crystal & space group & theory & result \\
\hline
ErMn9Cd2 & P4/mbm & DFT-PBE & volume of the conventional unit cell 356.6 Å³; number of atoms in the cell 24 \\
Mg5STe4 & Imm2, no. 44 & DFT-PBEsol & unit cell volume (20 atoms) 616.9 Å³ \\
TiSiC2 & P63mc, no. 186 & DFT (LDA) & unit cell volume (8 atoms) 91.15 Å³; volume per atom 11.39 Å³ \\
La2Ag3Ni & Pmm2, no. 25 & DFT (r2SCAN) & unit-cell volume (6 atoms) 141.1 Å³ \\
Co2C & Pnnm & DFT-PBEsol & unit cell volume 52.69 Å³; number of atoms in the cell 6 \\
Ba4CdZnP4 & I222 & r2SCAN+rVV10 & unit cell volume (20 atoms) 586.8 Å³ \\
Sr2SeS & P4/mmm, no. 123 & WC & unit cell volume 113.8 Å³; number of atoms in the cell 4 \\
ZrTi2Mo2N5 & R-3m & DFT (r2SCAN) & cell volume V (hexagonal axes, 30 atoms) 304.2 Å³ \\